DFT results

formula	space group	theory	remark	result
C4H10N4Na2O7	P-1	r²SCAN+rVV10	-	cell volume 502.2 Å³; number of formula units Z 2
PbSnCd2As4	I-42m	HSE06	-	cell volume 466.0 Å³; number of formula units Z 2
MgO2	R-3m	MACE-MPA-0 (machine-learned potential)	-	cell volume (hexagonal axes, Z = 3) 94.27 Å³
MoW2Ta3	Cmmm	r2SCAN	-	cell volume (24 atoms) 401.5 Å³
AgK2Sb	Cmcm	PBE	-	cell volume (16 atoms) 565.1 Å³
CoHf2N2	Fmmm	PET-OMat-S (machine-learned potential)	-	cell volume (Z = 4) 234.1 Å³
AlLu3S6	Ia-3	r2SCAN	-	cell volume (Z = 8) 1786 Å³; volume per atom 22.33 Å³
In4CdP4S	R3m	HSE06	-	cell volume (hexagonal axes, 30 atoms) 770.4 Å³
Cu3Se2	P-421m	r²SCAN+rVV10	-	cell volume (Z = 2) 170.6 Å³
ZrTi3Mn2	P4/mmm	HISS	-	cell volume 93.09 Å³; number of formula units Z 1
Pt5Fe3	Ibam	r2SCAN	-	cell volume 460.8 Å³; number of atoms in the cell 32
ZrBrCl	R3m	r²SCAN+D3(BJ)	-	cell volume (hexagonal axes, Z = 3) 207.9 Å³; volume per atom 23.10 Å³
4H-ZnSe	-	MACE-MPA-0+D3(BJ) (machine-learned potential)	-	cell volume (Z = 4) 183.1 Å³
VZrHf2O8	Cmmm	r2SCAN	-	cell volume 284.7 Å³; number of atoms in the cell 24
Cu16RuCo	C2/m	HSE06	doubtful	cell volume 438.8 Å³; number of atoms in the cell 36
skippenite (Bi2Se2Te)	R-3m	PET-OMat-S+D3(BJ) (machine-learned potential)	-	cell volume (hexagonal axes) 452.3 Å³; number of formula units Z 3; volume per atom 30.15 Å³